We ran DFT-r2SCAN on Mo2Cu2NaCl9 (P-6, #174) and found that its cell volume is 330.0 Å³ and its number of atoms in the cell is 14.
We ran PET-OMat-S+D3(BJ) (machine-learned potential) on SnTiSr2O6 (I4/m, #87) and found that its cell volume is 254.7 Å³ and its number of atoms in the cell is 20.